When orthorhombic Sr₂FeGaO₅ (Cmc2₁, #36) is calculated with r2SCAN+U and HSE06, the maximum thickness-shear electromechanical coupling coefficient k² is 1.6 %, the largest thin-film piezoelectric coefficient e31,f is 0.53 C/m2 and the highest piezoelectric harvester figure of merit is 2.4 GPa. We ran r2SCAN+rVV10 on monoclinic BaSrLa₂Se₄ (P2/m, #10) and found that its Se 4p-band center vs. EF (occupied states) is -4.14 eV.